DFT results

Calculations on C in P43212 with r²SCAN yield a unit cell volume of 67.47 Å³, a number of atoms in the cell of 12 and a volume per atom of 5.622 Å³.
With r2SCAN+U, we obtain for Cu₄Mn₃FeIn₈O₂₀ in Pm a unit cell volume of 457.2 Å³, a number of formula units Z of 1 and a volume per atom of 12.70 Å³.
With r²SCAN, we obtain for Ir₂PbGa₂ in P6₃/mmc a volume of the unit cell of 186.3 Å³, a number of formula units Z of 2 and a volume per atom of 18.63 Å³.
Calculations on Sr₃Zn₃SeTeS₄ in C2 with r²SCAN yield a unit cell volume of 1179 Å³ and a number of atoms in the cell of 48.
With r²SCAN, we obtain for RbBr₂F in P4/nmm a volume of the conventional unit cell of 241.8 Å³ and a number of formula units Z of 2.
With PBEsol, we obtain for L12 CoPd₃ a cell volume V (4 atoms) of 54.92 Å³ and a volume per atom of 13.73 Å³.
Calculations on MgZnO₂ in P6̄m2 with PBEsol yield a cell volume of 44.77 Å³, a number of formula units Z of 1 and a volume per atom of 11.19 Å³.
With r2SCAN+D3(BJ), we obtain for Zn₂SO₄ in P2/c a unit-cell volume of 191.1 Å³, a number of formula units Z of 2 and a volume per atom of 13.65 Å³.
Calculations on Cs₄Sn₃S₃ in Fmm2 with PET-OMat-S (machine-learned potential) yield a unit cell volume (40 atoms) of 1720 Å³.
With r2SCAN+SOC, we obtain for Zr₃Sc₃Ru₂Pd₄ in I4/mmm a unit cell volume (24 atoms) of 426.4 Å³.
With PBE+D3(BJ), we obtain for GaB₃N₃P in Pmm2 a unit cell volume (8 atoms) of 92.94 Å³.
Calculations on ilmenite-type NaBiO₃ with r²SCAN yield a conventional cell volume (hexagonal axes) of 429.6 Å³ and a number of formula units Z of 6.
Calculations on Li14P2N6O3 in P-3 with PET-OMat-S (machine-learned potential) yield a cell volume V (Z = 1) of 224.7 Å³.
With MACE-MPA-0 (machine-learned potential), we obtain for LaTiTaO₆ in P3̄1c a unit cell volume (18 atoms) of 248.2 Å³ and a volume per atom of 13.79 Å³.
Calculations on Zn₂CrS₄ in Pmn2₁ with r2SCAN+rVV10 yield a unit-cell volume (28 atoms) of 510.2 Å³.
With PET-OMat-S+D3(BJ) (machine-learned potential), we obtain for ZnSe in P4₂/mnm a cell volume V (Z = 4) of 190.9 Å³ and a volume per atom of 23.87 Å³.
Calculations on In₆Ga₂Te₇S in Amm2 with PBEsol yield a unit-cell volume (32 atoms) of 937.9 Å³.
Calculations on TaMoN2 in P-6m2 with PBE yield a cell volume of 42.54 Å³ and a number of formula units Z of 1.
Calculations on KAlSb in C2/m with PBEsol yield a conventional cell volume (Z = 4) of 386.3 Å³.
Calculations on CaFe₂As₂ in P3̄m1 with PBEsol (remark: not the ground state) yield a unit cell volume (5 atoms) of 87.54 Å³.
Calculations on L12 Ni₃Au with r²SCAN yield a volume of the unit cell (Z = 1) of 49.18 Å³.
With HSE06, we obtain for W₂GaC in R3m a unit cell volume (hexagonal axes, Z = 3) of 156.9 Å³.
Calculations on Pb₃Sn₂S₂Se₃ in R3m with rMS-RPBEl yield a unit cell volume (hexagonal axes) of 833.3 Å³ and a number of formula units Z of 3.
With PBE, we obtain for Cs2TlVF6 in Fm-3m a unit cell volume (Z = 4) of 823.9 Å³.